| crystal | space group | system | method | remark | result |
|---|---|---|---|---|---|
| (100) perovskite BaZrS<sub>3</sub> surface | Pnma | terminated by 2 S, with Ba beneath, from the bulk band edges | r2SCAN+rVV10 | - | surface ionisation energy 6.41 eV |
| Y<sub>2</sub>AsSe | I4<sub>1</sub>/amd | - | r2SCAN meta-GGA | - | reflectivity at 450 nm 25 %; reflectivity at 550 nm 20 %; reflectivity at 633 nm 8 %; reflectivity at 650 nm 6 % |
| ZnAlON | Pmc2<sub>1</sub> | - | r2SCAN meta-GGA | signs depend on the cell's orientation | d31 coefficient for second-harmonic generation -5.75 pm/V; d32 coefficient for second-harmonic generation 0.67 pm/V; d33 coefficient for second-harmonic generation -0.56 pm/V |
| NdScGe | I4/mmm | - | r2SCAN meta-GGA | - | phonon free energy at 50 K 25 meV/atom; phonon free energy at 100 K 20 meV/atom; phonon free energy at 200 K -2 meV/atom; phonon free energy at 298 K -35 meV/atom; phonon free energy at 600 K -182 meV/atom; phonon free energy at 1000 K -437 meV/atom |
| InGaP<sub>2</sub>(001) with a MoNi<sub>3</sub> overlayer | - | - | r2SCAN meta-GGA | - | interface energy 0.14 J m-2 |
| inverse spinel MgIn<sub>2</sub>O<sub>4</sub> | P4<sub>1</sub>22 | - | r2SCAN meta-GGA | - | maximum polar-mode LO frequency ω<sub>LO</sub> 668 cm-1 |
| CaRh2ZnSi | I4mm | at 5 GPa | DFT (PBEsol) | without LO-TO splitting | ω<sub>max</sub>(Γ) 406 cm-1 |
| Zr2FePdBi2 | I-42d | (001) surface, ending in FePd over Zr2Bi2, from the bulk band edges | r2SCAN meta-GGA | - | surface electron affinity 3.29 eV |
| ScZr<sub>2</sub>Ge<sub>2</sub> | P4/mbm | - | r2SCAN meta-GGA | - | average Bader charge of Sc 1.35 e; average Bader charge of Zr 1.10 e; average Bader charge of Ge -1.78 e |
| Pt2Mo-type VNi<sub>2</sub> | Immm | - | r2SCAN meta-GGA | without LO-TO splitting | ω<sub>max</sub>(Γ) 280 cm-1 |
| rhombohedral KNbO3 | R3m | +4.5% uniaxial strain along [11-20] | DD-r2SCANH | - | calculated minimum direct band gap 5.384 eV |
| Ti<sub>3</sub>RuO<sub>8</sub> | Immm | - | GW (G0W0@HSE06) | - | calculated minimum direct band gap 1.87 eV; quasi-particle pole strength at the valence band top 0.75; quasiparticle residue at the bottom of the conduction band 0.76 |
| Cu<sub>6</sub>MgO<sub>8</sub> | Fm-3m | - | r2SCAN meta-GGA | - | reflectivity at 450 nm 26 %; reflectivity at 550 nm 29 %; reflectivity at 633 nm 27 %; reflectivity at 650 nm 26 % |
| Co<sub>2</sub>PtSi<sub>4</sub> | R-3m | - | r2SCAN meta-GGA | - | average Bader charge of Co -0.82 e; average Bader charge of Pt -1.04 e; average Bader charge of Si 0.67 e |
| BaYAlO<sub>4</sub> | I4mm | - | SevenNet-l3i5 (machine-learned potential) | - | c<sub>44</sub> 71.17 GPa; Poisson's ratio ν<sub>H</sub> in the Hill approximation 0.252; longitudinal wave velocity of the polycrystalline aggregate 6.021 km/s; aggregate shear-wave velocity V<sub>S</sub> 3.466 km/s; θ<sub>D</sub> from elastic constants 480.3 K |
| Mn<sub>6</sub>O<sub>11</sub>F | Amm2 | - | r2SCAN+U | - | single-crystal elastic constant C44 36.9 GPa; single-crystal elastic constant C55 114 GPa; single-crystal elastic constant C66 135 GPa |